DFT results

| compound | space group | theory | result | observed |
|---|---|---|---|---|
| Ba3 Ge1 O1 | #167 | r2SCAN+rVV10, harmonic, at constant volume | Cv (r2SCAN, harmonic, T = 298 K) 120.5 J/(mol K) | - |
| CuAu-ordered GaAlN₂ | - | harmonic phonons in HSE06 (as a correction to r2SCAN's) | lattice heat capacity at 298 K from HSE06 harmonic phonons 64.4 J/(mol K); upper edge divided by lower edge of the lowest-frequency gap in the HSE06 phonon spectrum (set to 1 without a gap) 1.15; HSE06 hybrid-functional frequency of the top Gamma-point mode excluding the LO shift 716 1/cm; largest imaginary phonon frequency (HSE06, given as negative, 0 if none) 0 1/cm; lowest HSE06 optical phonon frequency at Γ (negative if imaginary) 266 1/cm; first moment of the normalized HSE06 phonon DOS 479 1/cm | - |
| MgAu8Zn2 | C2/m | r2SCAN | hull distance 3 meV per atom; cohesion energy 3.16 eV atom⁻¹; DOS at the Fermi level 0.23 per eV per atom; band-structure Sommerfeld coefficient γ_band 5.9 mJ/(mol K²); mass density 15.53 g/cm^3; formation energy E_f calculated with spin–orbit coupling (SOC) -0.255 eV atom⁻¹ | - |
| Fe2CoIr6 | P-31m | PBEsol+DMFT | electronic specific heat coefficient 65.700 mJ/(mol K²) | - |
| Ca1 Cu2 Ga3 | #191 | PET-OMAD-S (machine-learned potential) | wavenumber of the lowest-lying optical phonon at the Brillouin zone centre (negative if imaginary) 55.14 1/cm; mean coefficient of linear thermal expansion at T = 300 K 21.38 ×10⁻⁶ K⁻¹; CTE perpendicular to c at 300 K 18.78 ×10⁻⁶ K⁻¹; linear thermal expansion coefficient parallel to the c axis at 300 K 26.57 ×10⁻⁶ K⁻¹; overall Grueneisen parameter (T = 300 K) 1.952; molar heat capacity at constant pressure and 300 K 148.98 J/(mol K) | - |
| Rb3Au3Sb2 | R-3m | r2SCAN+rVV10 | S_vib(50 K) 123.2 J/(mol K); S_vib(100 K) 232.0 J/(mol K); S_vib(200 K) 360.8 J/(mol K); S_vib(298 K) 438.4 J/(mol K); S_vib(600 K) 576.8 J/(mol K); S_vib(1000 K) 678.4 J/(mol K) | - |
| La5 N1 Sb2 Se1 | #123 | r2SCAN+rVV10 | hull distance 113 meV per atom; cohesion energy 5.27 eV atom⁻¹; DOS at the Fermi level 0.75 per eV per atom; band-structure Sommerfeld coefficient γ_band 15.93 mJ/(mol K²); mass density 6.43 g/cm^3; formation energy E_f calculated with spin–orbit coupling (SOC) -1.472 eV atom⁻¹ | - |
| FeNi5 | C2/m | r2SCAN | hull distance 41 meV per atom; cohesion energy 4.70 eV atom⁻¹; DOS at the Fermi level 0.87 per eV per atom; band-structure Sommerfeld coefficient γ_band 12.36 mJ/(mol K²); mass density 9.01 g/cm^3 | - |
| Cu2 Sc3 Zn1 | #164 | r2SCAN | hull distance 7 meV per atom; cohesion energy 3.87 eV atom⁻¹; DOS at the Fermi level 0.63 per eV per atom; band-structure Sommerfeld coefficient γ_band 8.88 mJ/(mol K²); mass density 5.19 g/cm^3 | - |
| CaCoC | P4/nmm | PBEsol+DMFT | electronic specific heat coefficient 3.912 mJ/(mol K²) | - |
| Sb1 Se4 Te1 | #10 | r2SCAN+rVV10, harmonic | upper-to-lower edge frequency ratio of the lowest phonon band gap (r2SCAN, 1 if no gap) 1; zero-point energy (ZPE) calculated with r2SCAN 20.9 meV per atom; lattice vibrational entropy (r2SCAN, T = 298 K) 258.6 J/(mol K) | - |
| Cu2 Ni1 Pt2 | #12 | r2SCAN | hull distance 47 meV per atom; cohesion energy 4.87 eV atom⁻¹; DOS at the Fermi level 0.62 per eV per atom; band-structure Sommerfeld coefficient γ_band 7.25 mJ/(mol K²); mass density 14.7 g/cm^3; formation energy E_f calculated with spin–orbit coupling (SOC) -0.101 eV atom⁻¹ | - |
| C₂H₁₀CdCl₄N₂ | #14 | r2SCAN+rVV10 | S_vib(50 K) 42 J/(mol K); S_vib(100 K) 114 J/(mol K); S_vib(200 K) 228 J/(mol K); S_vib(298 K) 308 J/(mol K); S_vib(600 K) 486 J/(mol K); S_vib(1000 K) 656 J/(mol K) | - |
| Ag1 Cd1 Cu1 Ge1 Se4 | #82 | r2SCAN+rVV10 | constant-volume heat capacity at 50 K 81.6 J/(mol K); constant-volume heat capacity at 100 K 141.6 J/(mol K); constant-volume heat capacity at 200 K 180.8 J/(mol K); constant-volume heat capacity at 298 K 190.4 J/(mol K); constant-volume heat capacity at 600 K 197.6 J/(mol K); constant-volume heat capacity at 1000 K 198.4 J/(mol K) | - |
| PdAu2 | I4/mmm | r2SCAN | hull distance 18 meV per atom; cohesion energy 3.74 eV atom⁻¹; DOS at the Fermi level 0.37 per eV per atom; band-structure Sommerfeld coefficient γ_band 2.64 mJ/(mol K²); mass density 16.67 g/cm^3; formation energy E_f calculated with spin–orbit coupling (SOC) -0.093 eV atom⁻¹ | - |
| N2 Sc1 V1 | #166 | PBEsol+DMFT | electronic specific heat coefficient 7.256 mJ/(mol K²) | - |
| Al1 Cr4 Ni1 S8 | #216 | r2SCAN | constant-volume heat capacity at 50 K 39 J/(mol K); constant-volume heat capacity at 100 K 136 J/(mol K); constant-volume heat capacity at 200 K 258 J/(mol K); constant-volume heat capacity at 298 K 302 J/(mol K); constant-volume heat capacity at 600 K 336 J/(mol K); constant-volume heat capacity at 1000 K 344 J/(mol K) | - |
| K3Sb | P63/mmc | PET-OMAD-S (machine-learned potential) | wavenumber of the lowest-lying optical phonon at the Brillouin zone centre (negative if imaginary) 35.28 1/cm; mean coefficient of linear thermal expansion at T = 300 K 42.87 ×10⁻⁶ K⁻¹; CTE perpendicular to c at 300 K 36.46 ×10⁻⁶ K⁻¹; linear thermal expansion coefficient parallel to the c axis at 300 K 55.69 ×10⁻⁶ K⁻¹; overall Grueneisen parameter (T = 300 K) 1.607; molar heat capacity at constant pressure and 300 K 104.40 J/(mol K) | - |
| CoAg2Al2 | I4mm | PBEsol+DMFT | electronic specific heat coefficient 7.870 mJ/(mol K²) | - |
| Ga1 Hf1 Nb1 Ti1 | #35 | PBEsol+DMFT | electronic specific heat coefficient 10.796 mJ/(mol K²) | - |
| Li4Au2CdGe | P-4m2 | r2SCAN | hull distance 4 meV per atom; cohesion energy 2.72 eV atom⁻¹; DOS at the Fermi level 0.28 per eV per atom; band-structure Sommerfeld coefficient γ_band 5.20 mJ/(mol K²); mass density 7.99 g/cm^3; formation energy E_f calculated with spin–orbit coupling (SOC) -0.470 eV atom⁻¹ | - |
| Ca2LaZn4Si4 | Immm | r2SCAN | hull distance 14 meV per atom; cohesion energy 3.47 eV atom⁻¹; DOS at the Fermi level 0.38 per eV per atom; band-structure Sommerfeld coefficient γ_band 9.9 mJ/(mol K²); mass density 4.49 g/cm^3 | - |
| B4 Cr3 | #71 | r2SCAN | S_vib(50 K) 1.4 J/(mol K); S_vib(100 K) 12.6 J/(mol K); S_vib(200 K) 50.4 J/(mol K); S_vib(298 K) 89.6 J/(mol K); S_vib(600 K) 184.8 J/(mol K); S_vib(1000 K) 267.4 J/(mol K) | standard entropy = 91.8 J/(mol K) (orthorhombic, 298 K) |
| LaTiTaIr2 | I-4m2 | r2SCAN | hull distance 0.0 meV per atom; cohesion energy 6.96 eV atom⁻¹; DOS at the Fermi level 0.58 per eV per atom; band-structure Sommerfeld coefficient γ_band 6.90 mJ/(mol K²); mass density 12.11 g/cm^3; formation energy E_f calculated with spin–orbit coupling (SOC) -0.806 eV atom⁻¹ | - |